First-principles data

- potassium sodium beryllium phosphide (K2Na2BeP2) [R-3m]: r2SCAN density 1.67 g/cm³, energy above competing phases 46 meV/atom, cohesive energy 2.54 eV/atom
- cerium aluminum plutonium oxide (CeAl2PuO6) [I-42m]: r2SCAN+U magnetic moment 0.60 μB per atom
- barite-type RbClO4: r2SCAN+rVV10 magnetic moment 0.00 μB per atom
- intermetallic FeAg [P4/mmm]: PBE volume 15.2 Å³ per atom
- Na4SiS4 [P-421c]: r2SCAN+rVV10 bulk modulus 29 GPa
- intermetallic LaTh2 [P-3m1]: linear response in PBEsol electron-phonon coupling λ 1.02
- potassium bismuth copper sulfide (KBi2CuS4) [Cmcm]: r2SCAN+rVV10 shear modulus 24 GPa, Young's modulus 61 GPa
- CsCl-type PdCa: PBEsol phonon-limited resistivity at 300 K 7.7 μΩ cm
- Na7O2Cl3 [I4/mmm]: HSE06 computed least direct gap 2.72 eV
- yttrium aluminum nitride (YAl4N5) [R-3m]: PBE hole mass (harmonic mean over directions) 0.438 m_e
- ferroelectric NbLiO3, under an applied pressure of 8 GPa: PBE computed smallest direct gap 3.758 eV; vs expt.: NbLiO3 (R3c) at ambient pressure: smallest direct gap = 3.8 eV (single crystal, optical absorption)
- rock-salt CaSe [Fm-3m], under an applied pressure of 6 GPa: r2SCAN volume 23.8 Å³ per atom
- Ge4S5TeSe2 [Cm]: PET-OMat-S (machine-learned potential) shear modulus (Hill average) 9.57 GPa, Young's modulus (Hill average) 26.80 GPa, Poisson's ratio (Hill average) 0.400, longitudinal speed of sound in a polycrystal 3.527 km/s, transverse speed of sound in a polycrystal 1.442 km/s, elastic Debye temperature 173.1 K
- GaBN2 [P3m1]: GW (G0W0@PBE) computed band gap 2.18 eV
- ThTe [P-6m2]: r2SCAN+rVV10 lowest plasma frequency of any direction 0.85 eV, highest plasma frequency of any direction 1.79 eV, root-mean-square Fermi velocity 3.03 10⁵ m/s, resistivity times mean free path 68.1 10⁻¹⁶ Ω m², resistivity times mean free path, along the best axis 51.2 10⁻¹⁶ Ω m², resistivity times mean free path, along the worst axis 199.9 10⁻¹⁶ Ω m²
- bismuth chloride (BiCl3) [P63/mmc]: HSE06 computed band gap 4.07 eV
- cesium tin chloride (CsSn2Cl5) [I4/mcm]: PBEsol density 3.84 g/cm³
- intermetallic Zr5PdBi3 [P63/mcm]: a learned potential, quasi-harmonic to first order, on a structure that the potential relaxed and DFT didn't mean linear thermal expansion at 300 K by a learned potential 10.5 10⁻⁶/K, mean linear thermal expansion from 300 to 1000 K by a learned potential 10.8 10⁻⁶/K, mean Grüneisen parameter at 300 K by a learned potential 1.99, thermal pressure coefficient at 300 K by a learned potential 3.66 MPa/K, thermal expansion along a at 300 K by a learned potential 9.0 10⁻⁶/K, thermal expansion along b at 300 K by a learned potential 9.0 10⁻⁶/K
- cesium iron telluride (CsFeTe2) [I-4m2]: r2SCAN+rVV10 magnetic moment 0.00 μB per atom
- intermetallic LuPdCd [P-62m]: r2SCAN formation energy -0.69 eV per atom
- mercury zinc selenide (HgZnSe2) [R3m]: PET-OMat-S (machine-learned potential) lowest optical phonon at the zone centre (negative if imaginary) 33.63 cm⁻¹
- YTaSe4 [P2/c]: PBEsol volume 24.2 Å³ per atom
- lithium niobium nitride (LiNbN2) [P2/c]: r2SCAN+rVV10 density 5.10 g/cm³, energy above competing phases 31 meV/atom, cohesive energy 5.64 eV/atom
- tetragonal WSi2 (001) surface, 11.8 Å thick film: PBE surface energy 2.50 J/m²